Simulation summary

As1 Au1 C2 Nb4 (P-6m2) by r2SCAN -> permittivity at 633 nm (ε1) -2.2, permittivity at 633 nm (ε2) 20